DFT results

MoNi12Ge3 (molybdenum nickel germanide) (P4/mmm) | r²SCAN | energy above hull: 28 meV/atom | cohesive energy: 4.74 eV/atom | states at Fermi level: 0.58 per eV per atom | unenhanced Sommerfeld coefficient: 21.9 mJ/(mol K²) | density: 9.45 g/cm³
SrFe4Cm3O12 (Pm) | r²SCAN+U | energy above hull: 16 meV/atom | states at Fermi level: 0.16 per eV per atom | unenhanced Sommerfeld coefficient: 0.46 ×10⁻⁴ k_B/K per atom | density: 8.78 g/cm³ | net moment: 6.97 μB per formula unit | formation energy with spin-orbit coupling: -2.571 eV/atom